Computed values

| crystal | space group | functional | wavenumber of the lowest-lying optical phonon at the Brillouin zone centre (negative if imaginary) [cm^-1] |
|---|---|---|---|
| AuPdSi2Sr | I-4m2, tetragonal | r²SCAN | 66.71 |